Simulation summary

Within r2SCAN+rVV10, C6H12Cl4Hg2N4 in Fddd is found to have a m_e* along a of 0.60 m_e, an effective electron mass in the b direction of 0.87 m_e and an electron effective mass m_e* along the c direction of 1.0 m_e. Within r2SCAN+rVV10, K3DyY2S6 in C2/m is found to have a m_e* along a of 0.51 m_e, an effective electron mass in the b direction of 0.51 m_e and an out-of-plane (⊥ ab) electron effective mass m* of 0.72 m_e. Ca2PtPuO6 in C2/m was studied in r2SCAN meta-GGA, where its effective mass of electrons at an angle of 6° to the crystallographic a axis equals 10 m_e, its effective electron mass in the b direction equals 11 m_e and its effective mass of electrons at an angle of 6° to the normal of the ab plane equals 33 m_e. Within r2SCAN+rVV10, FrCuCl4 in C2/c is found to have a m_e* (15° from a*) of 0.55 m_e, a conduction-band effective mass at 15° from the c axis of 13 m_e and an effective electron mass in the b direction of 19 m_e. Cr2ReO6 in P42/mnm was studied in r2SCAN+U, where its electron effective mass in the ab plane equals 0.82 m_e. Within r2SCAN+U, RaMn(PO4)2 in C2/m is found to have an effective electron mass in the b direction of 9.7 m_e and a m_e* at 3° from [10−1] of 12 m_e. Within r2SCAN meta-GGA, Y2O2S in P6_3/mmc is found to have an electron effective mass in the ab plane of 0.62 m_e and an electron effective mass m_e* along the c direction of 0.87 m_e. Within r2SCAN+rVV10, RbTl4I5 in Immm is found to have a m_e* along a of 0.35 m_e, an effective electron mass in the b direction of 0.43 m_e and an electron effective mass m_e* along the c direction of 4.9 m_e. SrSn4Se6 in P1 was studied in r2SCAN+rVV10, where its effective mass of electrons at an angle of 19° to the normal of the ab plane equals 0.23 m_e, its m_e* at 25° from b equals 0.35 m_e and its effective mass of electrons at an angle of 8° to the crystallographic a axis equals 2.5 m_e. Within r2SCAN+rVV10, Ba5Ge2Te2 in Cmce is found to have an electron effective mass m_e* along the c direction of 0.63 m_e, an effective electron mass in the b direction of 0.71 m_e and a m_e* along a of 2.3 m_e. Within r2SCAN meta-GGA, Rb4LiPu3O12 in Fmm2 is found to have an effective electron mass in the b direction of 2.9 m_e, a m_e* along a of 3.4 m_e and an electron effective mass m_e* along the c direction of 32 m_e. TlAgIrF6 in C2 was studied in r2SCAN meta-GGA, where its conduction-band effective mass along the [101] axis equals 13 m_e.